* IrAgCu3 in Cm: PBEsol (remark: doubtful: it relaxed to a cell whose proportions differ from the given one's by over 8%; without LO-TO splitting) highest zone-center phonon frequency 249 cm-1
* Al₃PSb₂ in I4̄m2, at 6 GPa: r²SCAN (remark: without LO-TO splitting) highest zone-center phonon frequency 418 cm-1
* Ti₃TeS₈ in R3̄m: r2SCAN+rVV10 (remark: has imaginary modes; without LO-TO splitting) highest zone-center phonon frequency 364 cm-1
* Heusler MnPd₂In: SOGGA (remark: without LO-TO splitting) highest zone-center phonon frequency 196 cm-1
* Mg3TaN3 in Cmcm, -2% biaxial strain in the (100) plane: PBEsol (remark: without LO-TO splitting) highest zone-center phonon frequency 842 cm-1
* TlGaPAs in R3m, on the lattice of InGaPAs: r²SCAN (remark: without LO-TO splitting) highest zone-center phonon frequency 365 cm-1
* Lu₂AsO₂ in I4/mmm: PBEsol (remark: without LO-TO splitting) highest zone-center phonon frequency 600 cm-1
* Sr₃CuAg₂As₃ in R32, at 2 GPa: PET-OMat-S (machine-learned potential) (remark: without LO-TO splitting) highest zone-center phonon frequency 223 cm-1
* MgCd4Te5 in I-4: r²SCAN (remark: without LO-TO splitting) highest zone-center phonon frequency 242 cm-1
* TiPt₃ in I4/mmm: PBEsol (remark: without LO-TO splitting) highest zone-center phonon frequency 194 cm-1
* ZnBeSe₂ in I4̄2d: r²SCAN (remark: without LO-TO splitting) highest zone-center phonon frequency 512 cm-1
* quartz-type BPO4 in P3121: r²SCAN (remark: without LO-TO splitting) highest zone-center phonon frequency 1291 cm-1
* Al₄NP₂As in P4̄m2: PET-OMat-S (machine-learned potential) (remark: without LO-TO splitting) highest zone-center phonon frequency 498 cm-1
* ScZrRu₂ in Fm3̄m: PBEsol (remark: without LO-TO splitting) highest zone-center phonon frequency 262 cm-1
* KRbLi₂ZrTe₄ in P2: SevenNet-l3i5 (machine-learned potential) (remark: without LO-TO splitting) highest zone-center phonon frequency 334 cm-1
* ZrTiOSe in P6̄m2: PBEsol (remark: without LO-TO splitting) highest zone-center phonon frequency 416 cm-1
* SrLu₂S₂H₄ in I4/mmm: HSE06 (remark: without LO-TO splitting) highest zone-center phonon frequency 1133 cm-1
* Ba₄PtTi₂O₁₀ in Cmce: r²SCAN (remark: without LO-TO splitting) highest zone-center phonon frequency 804 cm-1
* triclinic Sn₂P₂O₇: r²SCAN (remark: without LO-TO splitting) highest zone-center phonon frequency 1188 cm-1
* WMo₂Al in P4₂/mmc: PBEsol (remark: without LO-TO splitting) highest zone-center phonon frequency 357 cm-1
* Ba5P4 in Cmce: PBEsol (remark: without LO-TO splitting) highest zone-center phonon frequency 370 cm-1
* Be₃ZnSeTe₃ in Pm: MACE-MPA-0 (machine-learned potential) (remark: without LO-TO splitting) highest zone-center phonon frequency 531 cm-1
* Ca₃VO₄ in P2/c: SevenNet-l3i5 (machine-learned potential) (remark: without LO-TO splitting) highest zone-center phonon frequency 507 cm-1
* PbWO₃ in Pm3̄m: HSE06 (remark: without LO-TO splitting) highest zone-center phonon frequency 579 cm-1
* AgYScAl in F4̄3m: LDA (remark: without LO-TO splitting) highest zone-center phonon frequency 254 cm-1
* KPrSiSe4 in P21: r2SCAN+rVV10 (remark: without LO-TO splitting) highest zone-center phonon frequency 455 cm-1
* Sr2GeO4 in Ama2: r2SCAN+D3(BJ) (remark: without LO-TO splitting) highest zone-center phonon frequency 751 cm-1
* CdPtF₆ in R3̄: PBEsol (remark: without LO-TO splitting) highest zone-center phonon frequency 599 cm-1
* LiZnAsO₄ in I4̄: PBEsol (remark: without LO-TO splitting) highest zone-center phonon frequency 787 cm-1
* BaSrAgBi in F4̄3m, +4.5% biaxial strain in the (111) plane: HSE06 (remark: without LO-TO splitting) highest zone-center phonon frequency 100 cm-1
* MnCo₂Al₃ in P4/mmm: r²SCAN (remark: without LO-TO splitting) highest zone-center phonon frequency 418 cm-1
* As₂Se₂S in R3m: r2SCAN+rVV10 (remark: has imaginary modes; without LO-TO splitting) highest zone-center phonon frequency 298 cm-1